Compound; Space group; Case; Theory; Remark; Result
CaCuSb; P63/mmc; -; HSE; -; density of states within about 0.4 eV of the Fermi level 0.050 states/eV per atom
Hf4InGaC2; P-6m2, No. 187; -; r²SCAN; -; volume 16.9 Å³ per atom
CaTi2O5; Pmmn, No. 59; -; HSE; -; theoretical least direct gap 4.83 eV
Ca2Pt4ZnGa3; P-4m2, No. 115; -; r²SCAN; -; "absorption of a small sphere in water (400 to 700 nm) 24 μm²/μm³; absorption of a small sphere in water (700 to 1350 nm) 4.5 μm²/μm³"
Zr2CoSi2; C2/m; -1% uniaxial strain along [100]; PET-OMat-S (machine-learned potential); -; lowest optical phonon at the zone centre (negative if imaginary) 127.8 cm⁻¹
ScCrAsO6; P42nm, No. 102; -; r2SCAN with spin–orbit coupling; -; "orbital moments (spins along c, Cr) -0.030 μB; orbital moments (spins along a, Cr) -0.034 μB"
Ba3SrSi2; Pmc21; at 600 K; r²SCAN; -; "lattice thermal conductivity within one 100 nm grain (a) 0.47 W/(m K); lattice thermal conductivity within one 100 nm grain (b) 0.44 W/(m K); lattice thermal conductivity within one 100 nm grain (c) 0.48 W/(m K)"
CsMgAgSe2; C2/m; neutral Ag-on-Mg antisite, 30-atom cell, from the pure elements; PBEsol+D3(BJ); doubtful: it includes the strain energy of another functional's geometry; defect formation energy 3.18 eV
ScAu4Sn; P6/mmm, No. 191; -; PET-OMat-S (machine-learned potential); -; "shear modulus (Hill average) 7.45 GPa; Young's modulus (Hill average) 21.77 GPa; elastic constant C11 131.1 GPa; elastic constant C12 126.5 GPa; elastic constant C13 65.09 GPa; elastic constant C33 100.4 GPa"
CaYAl3O7; P21, No. 4; -; r2SCAN shifted to the HSE06 gap; -; "refractive index at 589 nm (at 4° from a) 1.72; refractive index at 589 nm (along b) 1.73; refractive index at 589 nm (nearly perpendicular to the ab plane) 1.74"
CsTl2Br2Cl; I4/mmm, No. 139; -; r2SCAN+rVV10 shifted to the HSE06 gap; -; "refractive index at long wavelengths 1.98; electronic permittivity 3.90; refractive index at 589 nm 2.06; birefringence at long wavelengths 0.039; birefringence at 589 nm 0.060; Abbe number 16"
amorphous Sb10Te75Se15; -; -; r2SCAN+rVV10; a learned potential made the glass; density 5.68 g/cm³